* tetragonal NiV₂Ge in P4/mmm: r²SCAN slope of ln(magnetic moment) vs. ln(volume) 2.67, inverse volume compressibility 169 GPa